First-principles data

Within r2SCAN meta-GGA, TaRu3 [I4/mmm, no. 139] is found to have a maximum phonon frequency of 234 cm⁻¹, a DOS-weighted average phonon frequency ωav of 152 cm⁻¹, a ΘD from the first moment of the phonon DOS of 291 K, a maximum phonon gap of 0 cm⁻¹, a vibrational zero-point energy of 28.2 meV per atom and a specific heat capacity at constant volume cV (T = 298 K) of 0.196 J g⁻¹ K⁻¹.
TiMnNiAl [F-43m, no. 216] was studied in r2SCAN meta-GGA (remark: may be too low, without LO-TO splitting), where its maximum phonon frequency equals 407 cm⁻¹.